Calculated properties

| Crystal | Symmetry | Functional | Shear modulus [GPa] | Young's modulus E [GPa] |
|---|---|---|---|---|
| tetragonal PrCr2Si2C | P4/mmm, No. 123 | PBEsol | 124 | 299 |